Computed values

r²SCAN+rVV10 with HSE06 band edges run on Pmc21 AlGaN2(110) [wurtzite (10-10)]/P21/c Ba2Bi2O5(100) junction finished: valence-band edge of AlGaN2 above that of Ba2Bi2O5 = 0.15 eV, conduction-band edge of AlGaN2 above that of Ba2Bi2O5 = 1.81 eV
r²SCAN+rVV10 with HSE06 band edges run on I4/mmm barium orthostannate (001)/Pn-3m cuprous oxide (110) junction finished: valence-band edge of Ba2SnO4 above that of Cu2O = -1.84 eV, conduction-band edge of Ba2SnO4 above that of Cu2O = 0.625 eV
r²SCAN+rVV10 with HSE06 band edges run on F-43m indium phosphide (110)/P-43m Cu3VS4(110) junction finished: valence-band edge of InP above that of Cu3VS4 = 0.02 eV, conduction-band edge of InP above that of Cu3VS4 = -0.60 eV
r²SCAN+rVV10 with HSE06 band edges run on Pmc21 InGaN2(100) [wurtzite (11-20)]/Imma magnesium heptaboride (001) junction finished: valence-band edge of InGaN2 above that of MgB7 = -1.03 eV, conduction-band edge of InGaN2 above that of MgB7 = -1.59 eV
r²SCAN+rVV10 with HSE06 band edges run on R-3c gallium oxide (01-12)/P63/mmc molybdenum disulfide (0001) junction, coincidence cell 2 finished: valence-band edge of Ga2O3 above that of MoS2 = -2.04 eV, conduction-band edge of Ga2O3 above that of MoS2 = 1.15 eV
r²SCAN+rVV10 with HSE06 band edges run on Fm-3m LiI(100) on P42/mnm SnO2(110), fit 2 finished: valence-band edge of LiI above that of SnO2 = 2.22 eV, conduction-band edge of LiI above that of SnO2 = 4.33 eV
r²SCAN+rVV10 with HSE06 band edges run on Ia-3 thulium oxide (110)/Pca21 hafnium oxide (110) junction (remark: 4f levels left out) finished: valence-band edge of Tm2O3 above that of HfO2 = -0.12 eV, conduction-band edge of Tm2O3 above that of HfO2 = -0.51 eV
r²SCAN+rVV10 with HSE06 band edges run on Fd-3m ZnGa2O4(110) on P-43m Cu3NbSe4(110) finished: valence-band edge of ZnGa2O4 above that of Cu3NbSe4 = -2.76 eV, conduction-band edge of ZnGa2O4 above that of Cu3NbSe4 = -0.49 eV
r²SCAN+rVV10 with HSE06 band edges run on Pnma molybdenum trioxide (100)/P63/mmc lanthanum fluoride selenide (10-10) junction finished: valence-band edge of MoO3 above that of LaSeF = -2.44 eV, conduction-band edge of MoO3 above that of LaSeF = -1.69 eV
r²SCAN+rVV10 with HSE06 band edges run on Pnnm iron diphosphide (001)/P63/mmc tungsten diselenide (0001) junction finished: valence-band edge of FeP2 above that of WSe2 = -0.176 eV, conduction-band edge of FeP2 above that of WSe2 = 0.0228 eV
r²SCAN+rVV10 with HSE06 band edges run on I-42d CuGaS2(103) on I-42d CuInS2(103) finished: valence-band edge of CuGaS2 above that of CuInS2 = -0.0517 eV, conduction-band edge of CuGaS2 above that of CuInS2 = 0.944 eV
r²SCAN+rVV10 with HSE06 band edges run on F-43m BeSe(110) on F-43m InP(110) finished: valence-band edge of BeSe above that of InP = -0.753 eV, conduction-band edge of BeSe above that of InP = 1.20 eV